DFT results

perovskite scandium chromite, (001)-oriented surface, 2 O termination above O, from the bulk band edges; HSE06; surface electron affinity χ 2.09 eV
Ca3Rh (P63/m); r2SCAN; reflectance (λ = 450 nm) 49 %; reflectance (λ = 550 nm) 48 %; reflectance (λ = 633 nm) 51 %; reflectance (λ = 650 nm) 52 %
Ge5Si11 (Cm), Si vacancy, site 2a at 1.0 0 0.5, in the growth that favours it most; r²SCAN with HSE06 band edges; formation energy (charge +2, Fermi level at VBM) 4.14 eV; formation energy (charge +1, Fermi level at VBM) 3.58 eV; formation energy (charge 0, Fermi level at VBM) 3.35 eV; formation energy (charge -1, Fermi level at VBM) 3.93 eV; formation energy (charge -2, Fermi level at VBM) 4.85 eV; formation energy (charge -3, Fermi level at VBM) 6.31 eV
amorphous Ga–In–Te (30 at.% Ga, 10 at.% In and 60 at.% Te); r²SCAN+rVV10 (remark: a learned potential made the glass); dens. 5.44 g/cm³
Li2BaSiS4 (I-42m), at 300 K; r2SCAN; a-axis lattice thermal conductivity of a single 100 nm grain 2.2 W/(m K); phonon thermal conductivity in the b direction inside one 100 nm grain 2.2 W/(m K); c-axis lattice thermal conductivity of a single 100 nm grain 1.9 W/(m K)
Ag2CuSbSe4 (I-42m); r²SCAN + SOC (remark: The undoped crystal's own electrons and holes change the coefficient by 10 μV/K or more up to 10²⁰ per cm³ at 300 K, up to 10²¹ at 600 K and up to 10²¹ at 900 K, and the second set's often at heavier doping and lower temperature too. Those values hang on the overlap, and on giving electrons and holes the same relaxation time. r2SCAN can close a real gap); intrinsic thermopower at 300 K 13 μV K⁻¹; intrinsic thermopower at 600 K 16 μV K⁻¹; intrinsic thermopower at 900 K 12 μV K⁻¹
Ag4Zn2Ga (Cmmm); r2SCAN; plasma frequency ω_p 6.36 eV; Fermi-surface rms average of v_F 9.40 ×10⁵ m/s; ρλ 12.2 ×10⁻¹⁶ Ω m²; minimum plasma frequency 5.22 eV; highest plasma frequency ω_p in any direction 7.35 eV; product of resistivity and electron mean free path along the most favourable axis 9.58 ×10⁻¹⁶ Ω m²
TaSBr (F-43m); r2SCAN; energy above the convex hull 32 meV atom⁻¹; atomization energy per atom 5.21 eV per atom; mass per unit volume 7.16 g/cm³; spin-orbit-corrected formation energy per atom -1.121 eV per atom
CaNi2Cu3 (P6/mmm); r2SCAN; unscreened Drude plasma energy 4.54 eV; −ε_1/ε_2 at 633 nm 0.32; solar absorptivity of the opaque material 38 %; fraction of daylight transmitted by a 10-nm-thick film 30 %; hyperbolic spectral bandwidth Δ(ħω) 0.00 eV; mean ε2 over 800–2500 nm (interband only, no Drude term) 36
Hf2TlC MAX phase; r2SCAN; color coordinate L* 78; CIELAB red-green coordinate a* -2; yellowness (b*) 5; CIELAB chroma C* 5
Y2Rh3Ga5 (Ibam); r2SCAN; ratio of absorption cross-section to particle volume for a small sphere suspended in water at wavelengths of 400 to 700 nm 17 μm²/μm³; ratio of absorption cross-section to particle volume for a small sphere suspended in water at wavelengths of 700 to 1350 nm 5.6 μm²/μm³
Ni6RuPt (P4/mmm); r2SCAN; unscreened Drude plasma energy 5.73 eV; −ε_1/ε_2 at 633 nm 0.41; solar absorptivity of the opaque material 29 %; fraction of daylight transmitted by a 10-nm-thick film 15 %; hyperbolic spectral bandwidth Δ(ħω) 0.00 eV; mean ε2 over 800–2500 nm (interband only, no Drude term) 47
Ca8Te3SeH8 (C2/m); AM05 (remark: doubtful: it includes the strain energy of another functional's geometry); E_f -1.09 eV per atom
Al2PAs (R-3m), +0.8% biaxial strain in the (0001) plane; PBEsol; lowest zone-center optical phonon frequency (negative if imaginary) 84.05 cm-1
Hf2N2S (P-3m1); derived from r²SCAN and from the RPA on formation and cohesion (on r²SCAN's orbitals); RPA correction to the DFT formation energy 0.131 eV per atom
Ti2Mn3Fe (R-3m); PBEsol; average DOS within approximately ±0.2 eV of the Fermi level 1.088 states/eV per atom; electron spin polarization in an energy window around E_F -7.29 %; modulus of rigidity (Hill average) 79.36 GPa; Young's modulus (Voigt–Reuss–Hill average) 212.3 GPa; single-crystal elastic constant C11 317.6 GPa; single-crystal elastic constant C12 172.0 GPa
Zr2WIn (P4/mmm); r2SCAN; number of electrons in occupied 5p states per In atom 2.4; In 5p-band center vs. E_F (occupied states) -2.39 eV
Sc4CoRu (P4/mmm); r2SCAN; shear modulus 48.1 GPa; modulus of elasticity in tension 120 GPa; Poisson's ratio ν 0.25; mass per unit volume 4.81 g/cm³; bulk modulus of elasticity 78.6 GPa; universal anisotropy index A^U 0.45
Sr2P (Fd-3m), (001) surface, 9.3 Å film; r2SCAN; average nearest-neighbor distance 2.971 Å; height difference between the highest and lowest nuclei in the film 6.401 Å; shortest interatomic distance 2.929 Å
AuSn2Sb (R3m); r²SCAN+rVV10; ρλ along the worst axis 14.6 ×10⁻¹⁶ Ω m²
C8H18Cu2I2N2 (P21/c); r²SCAN+rVV10; bulk modulus B 11 GPa
Ag3Au6Ge (P21/m); r2SCAN; number of electrons in occupied 4p states per Ge atom 2.8; Ge 4p-band center vs. E_F (occupied states) -4.01 eV
Na3WO4Cl (P4/nmm); r2SCAN; Fröhlich coupling constant α for electrons 3.46; polaron binding energy for electrons 149 meV; electron polaron effective mass 1.5 m₀; ⟨ħω_LO⟩ 41 meV
Zr4RuRh3 (I4/mmm); r2SCAN; Im ε_inter at ħω = 3 eV 14; Im ε_inter at ħω = 5 eV 12